| Formula | Space group | Case | Theory | Result |
|---|---|---|---|---|
| C26H18F8N4O8 | P-1 | - | r2SCAN+rVV10 | electron DOS effective mass 7.2 m0; electron effective density of states (Nc) at 300 K 4.9e+20 cm⁻³; energy distance from the lowest conduction band to the next 0.08 eV; effective hole mass 14 m0; m*_DOS,h 12 m0; effective density of states in the valence band at 300 K 1e+21 cm⁻³ |
| tetragonal CaLa2Zn | P4mm, #99 | - | r2SCAN+D3(BJ)-ATM+SOC | density of states N(E) averaged over approximately EF ± 0.4 eV 1.126 states/eV per atom |
| trigonal YCuSeS | P3m1, #156 | at T = 300 K | r2SCAN | lattice contribution to the thermal conductivity 3.4 W/(m·K); isotopically pure lattice thermal conductivity 3.5 W/(m·K); κph with boundary scattering for 100 nm grains 1.9 W/(m·K); thermal diffusivity α (lattice only) 1.9 mm²/s; constant-volume heat capacity 1.79 MJ/(m³ K); heat-capacity-weighted anharmonic linewidth (% of frequency) 3.8 |
| Al7N3Sb4 | R3 | - | HSE06 | calculated electronic band gap 1.3 eV |
| orthorhombic TiSn7O16 | Immm, #71 | aluminum-for-tin substitution (Al_Sn), 4i site at (0, 0, 0.25), under the growth conditions most favorable for the defect | r2SCAN with HSE06 band edges | formation energy in the +1 charge state with the Fermi level at the valence band maximum 2.05 eV; formation energy in the 0 charge state with the Fermi level at the valence band maximum 2.09 eV; formation energy in the -1 charge state with the Fermi level at the valence band maximum 2.87 eV |
| nitrate of potash-IV | - | - | r2SCAN | rms atomic displacement of potassium per Cartesian direction at 0 K 0.064 Å; rms atomic displacement of nitrogen per Cartesian direction at 0 K 0.061 Å; rms atomic displacement of oxygen per Cartesian direction at 0 K 0.078 Å |
| Pb2MnSbO8 | C2/m | - | r2SCAN | ρλ product along the least favorable axis 275 ×10⁻¹⁶ Ω m² |
| Ca4As3 | Pbam | - | r2SCAN+rVV10 | shear modulus 30.5 GPa; Young's modulus 75.0 GPa; Poisson's ratio σ 0.23; theoretical density 3.58 g cm⁻³; bulk modulus (K) 45.4 GPa; universal anisotropy index A^U 0.14 |